Task: estimate the r²SCAN+SOC result for a (100) slab of ZrNb2VN4 (space group Imm2) (d_slab = 4.5 Å).
Answer: work function 3.8 eV

Q: What does r2SCAN meta-GGA give for the (001) surface of Ca4Cu (space group C2/m)?
A: The work function is 2.8 eV.

Q: What does HISS give for a (11-20) surface slab of Ni2CuIn2 (≈8-Å-thick layer, indices in the ordered crystal's lattice basis)?
A: The work function is 4.4 eV.

Q: What does r2SCAN meta-GGA give for a (101) slab of Mn3Al5 (space group I4/mmm) (terminated by a half layer of Mn over Al)?
A: The work function is 4.4 eV.

Task: estimate the r2SCAN meta-GGA result for the (010) surface of Nb2Cr4Si5 (space group Ibam) (ending in Si over CrSi).
Answer: work function 4.8 eV

Task: estimate the r2SCAN meta-GGA result for a (100) slab of Ca4MgAu (space group F-43m) (terminated by 4 Ca over Ca).
Answer: work function 2.8 eV

Task: estimate the r2SCAN meta-GGA result for a (110) surface slab of ZrNi2Ga (~8 Å thick).
Answer: work function 3.8 eV

Q: What does r2SCAN meta-GGA give for a (310) slab of LuNi4Sn2 (space group I4/mcm) (spin-restricted)?
A: The work function is 4.3 eV.

Task: estimate the r2SCAN meta-GGA result for the (100) surface of Ru2FeAl (space group Fm-3m) (ending in FeAl over 2 Ru).
Answer: work function 3.3 eV

Task: estimate the r2SCAN meta-GGA result for a (100) film of ZrVSb (about 8 Å thick (on the ordered crystal's own axes), with As for the outermost Sb) (remark: doubtful: the cells may be in different spin or electronic states, so their differences needn't come from the stated change).
Answer: work function 3.8 eV

Q: What does r2SCAN meta-GGA give for the (10-10) surface of HoGa2 (space group P6/mmm) (ending in Ga over Ho)?
A: The work function is 4.8 eV.

Q: What does r2SCAN meta-GGA give for the (0001) surface of Sc4Pt3Zn (space group R-3m) (ending in Sc over Pt)?
A: The work function is 2.7 eV.

Q: What does r2SCAN meta-GGA give for a (100) slab of Nd5Ni2Sb (space group I4/mcm) (spin-restricted)?
A: The work function is 2.9 eV.

Q: What does r2SCAN meta-GGA give for a (201) slab of Mn2Al2Sb (space group C2/m)?
A: The work function is 4.1 eV.

Q: What does r²SCAN+rVV10 give for a (131) slab of SrBi2 (space group Cmcm)?
A: The work function is 3.7 eV.

Task: estimate the r2SCAN meta-GGA result for a (10-12) slab of Ti3MoGa2 (space group P-3m1).
Answer: work function 4.5 eV

Q: What does r2SCAN meta-GGA give for a (110) slab of Fe2Pd3CuAl6 (space group P4/mmm)?
A: The work function is 4.8 eV.

Q: What does rMS-RPBEl give for the (10-10) surface of Li2BaMg2Si2 (space group R-3m) (3.9 Å film)?
A: The work function is 2.3 eV.

Task: estimate the r2SCAN meta-GGA result for a (110) slab of LiPt2Al (space group Fm-3m).
Answer: work function 4.5 eV

Task: estimate the r2SCAN meta-GGA result for the (10-11) surface of HfMn2 (space group P63/mmc) (ending in HfMn over Mn).
Answer: work function 4.0 eV

Task: estimate the DFT (PBEsol) result for a (150) slab of YGe3 (space group Cmcm).
Answer: work function 3.8 eV

Task: estimate the r2SCAN meta-GGA result for a (10-10) slab of W5Mo3 (space group R32) (d_slab = 6.1 Å).
Answer: work function 4.5 eV

Task: estimate the r2SCAN meta-GGA result for a (10-11) slab of Y2AuAl6Si4 (space group R-3m) (terminated by Y over Al).
Answer: work function 3.7 eV

Task: estimate the r2SCAN meta-GGA result for a (10-11) slab of Cr2CN (space group P63/mmc).
Answer: work function 4.9 eV

Task: estimate the r2SCAN meta-GGA result for a (01-13) slab of Mn4Co4Ni (space group P-3m1).
Answer: work function 4.5 eV

Task: estimate the r2SCAN meta-GGA result for a (010) slab of D0a NbPt3 (terminated by a half layer of Pt over NbPt).
Answer: work function 4.8 eV

Task: estimate the r2SCAN meta-GGA result for a (111) slab of E-phase Mg3Cr2Al18 (terminated by Mg over 3 Al).
Answer: work function 4.2 eV

Q: What does r2SCAN meta-GGA give for a (111) slab of CsCl-type PdAl (terminated by Al over Pd)?
A: The work function is 4.5 eV.

Task: estimate the r2SCAN meta-GGA result for the (100) surface of B19 MoRh (space group Pmma).
Answer: work function 4.7 eV

Q: What does r2SCAN meta-GGA give for a (100) slab of MoNi8 (space group I4/mmm) (d_slab = 7.4 Å) (remark: doubtful)?
A: The work function is 4.7 eV.

Q: What does r2SCAN meta-GGA give for the (110) surface of MgZnRhO4 (space group Imma) (ending in Zn over MgRhO4)?
A: The work function is 4.6 eV.

Q: What does r2SCAN meta-GGA give for the (001) surface of MnFe (space group P4/nmm)?
A: The work function is 3.6 eV.